Simulation summary

Hf3PdPt2ZnIn2 (Amm2) by r²SCAN → plasma frequency 3.20 eV, rms Fermi velocity 5.72 ×10⁵ m/s, resistivity times mean free path 28.9 ×10⁻¹⁶ Ω m², lowest plasma frequency 0.81 eV, highest plasma frequency 5.41 eV, resistivity times mean free path along best axis 10.4 ×10⁻¹⁶ Ω m²
winstanleyite (TiTe3O8) by r²SCAN → electron Frohlich coupling 3.96, electron polaron binding 246 meV, hole Frohlich coupling 8.38, mean longitudinal polar phonon 59 meV
Al2Si2O7 (C2/c), temperature: 300, grain: 1000 by Boltzmann equation in r²SCAN → mean lattice thermal conductivity at 300 K by the Boltzmann equation in r2SCAN 21.39 W/(m K), lattice thermal conductivity in its worst direction at 300 K by the Boltzmann equation in r2SCAN 19.45 W/(m K), ratio of the best direction's lattice thermal conductivity to the worst's at 300 K by the Boltzmann equation in r2SCAN 1.20, mean width of the phonons, as a share of their frequency, at 300 K by the Boltzmann equation in r2SCAN 0.75 %, share of the lattice thermal conductivity that is tunnelling between modes at 300 K by the Boltzmann equation in r2SCAN 2.55 %, mean lattice thermal conductivity in grains of 1000 nm at 300 K by the Boltzmann equation in r2SCAN 17.75 W/(m K)
EuY2TaO7 (Cmcm) by r²SCAN → site moments (Eu) 6.02 μB
NbVCo (Imma) by r²SCAN → shear modulus 84.3 GPa, Young's modulus 222 GPa, Poisson ratio 0.32, density 8.15 g/cm³, hydrostatic bulk modulus 203 GPa, universal anisotropy index 0.27
LiBa4Sb3O12 (Im-3m) by r²SCAN → electron Frohlich coupling 2.09, electron polaron binding 118 meV, electron polaron mass 0.58 m_e, hole Frohlich coupling 4.46, hole polaron binding 262 meV
LaGe3 (P63/mmc) by r²SCAN → nearest neighbours (Ge–Ge) 2.67 Å, nearest neighbours (La–Ge) 3.23 Å
Na4BaSi2Se6 (C2) by r²SCAN+rVV10 → elastic constant (C11) 49.8 GPa, elastic constant (C12) 16.1 GPa, elastic constant (C13) 17.5 GPa, elastic constant (C22) 50.0 GPa, elastic constant (C23) 15.0 GPa, elastic constant (C33) 51.7 GPa
HfMoGe4 (C2/m) by HSE06 → lowest optical phonon at the zone centre (negative if imaginary) 128.9 cm⁻¹
Ni2Au (P6/mmm) by r²SCAN → formation energy 0.19 eV/atom
CuGaSeS (Cc), (110) surface, ending in Cu over Se and Cu, from the bulk band edges by r²SCAN → surface electron affinity 4.20 eV
yavapaiite-type BaGe(PO4)2 (C2/m), native oxygen interstitial by r²SCAN with HSE06 band edges (remark: further charges may be stable) → unpaired electrons (charge +1) 1, unpaired electrons (charge 0) 0.00, unpaired electrons (charge -2) 0.00